Computed values

Al2PAs (space group P-4m2) by DFT (LDA) → cell volume 84.51 Å³, number of atoms in the cell 4
epsilon-diindium trisulfide by DFT-PBEsol → cell volume (hexagonal axes) 659.2 Å³, number of atoms in the cell 30
Rb2VCl3F (space group Immm) by DFT (r2SCAN) (remark: not the ground state) → cell volume 352.8 Å³, number of atoms in the cell 14
Ga4TeSe2S (space group P3m1) by PBEsol+D3 → cell volume 197.2 Å³, number of atoms in the cell 8
Au2CuClBr2 (space group P3m1) by PBE+D3(BJ) → cell volume 123.9 Å³, number of formula units Z 1
CaMg2BiAs (space group P3m1) by r2SCAN+rVV10 → cell volume 131.4 Å³, number of atoms in the cell 5
Pd2AgTl (space group P4/mmm) by DFT (r2SCAN) → cell volume 68.92 Å³, number of atoms in the cell 4
InGaAlP3 (space group P3m1) by PET-OMat-S (machine-learned potential) → cell volume (6 atoms) 135.8 Å³